First-principles data

Compound & Functional & Vacuum level (VL) shift due to the added sheet [eV] \\
\hline
Zn(10-10) contact to 1L MoSe2 & r2SCAN+rVV10 & 0.122 \\
monolayer MoTe2 on Zn(10-10) & r2SCAN+rVV10 & -0.0257 \\